Simulation summary

perovskite KZnF3 (Pm-3m) by MS2 => unit cell volume 67.17 Å³, number of formula units Z 1